According to r²SCAN, Pt7Cu on ZnO(10-10) has a specific interfacial energy of 1.59 J m⁻².

According to r²SCAN, Ir2Si in contact with gallium antimonide (110) has a specific interfacial energy of 0.84 J m⁻².

According to r²SCAN, molybdenum in contact with SiGe(110) has a specific interfacial energy of 0.920 J m⁻².

According to r²SCAN, Gd3Si5 on AlSb(001) has a specific interfacial energy of 0.50 J m⁻².

At the r²SCAN level, C49-TiSi2 in contact with boron arsenide (001) shows a specific interfacial energy of 0.59 J m⁻².

At the r²SCAN level, titanium disilicide in contact with boron arsenide (110) shows a specific interfacial energy of 1.04 J m⁻².

According to r²SCAN, VPt on 4H-SiC(000-1) has a specific interfacial energy of 1.29 J m⁻².

According to r²SCAN, erbium monosulfide in contact with gallium nitride (0001) has a specific interfacial energy of 0.50 J m⁻².

According to r²SCAN, iridium monosilicide in contact with InGaAs2(001) has a specific interfacial energy of 1.29 J m⁻².

According to r²SCAN, RuSb in contact with H-terminated diamond(111) has a specific interfacial energy of -0.43 J m⁻².

At the r²SCAN level, Y3Ge5 in contact with 6H-SiC(000-1) shows a specific interfacial energy of 1.72 J m⁻².

At the r²SCAN level, Lu3Si5 in contact with CdZnTe2(001) shows a specific interfacial energy of -0.15 J m⁻².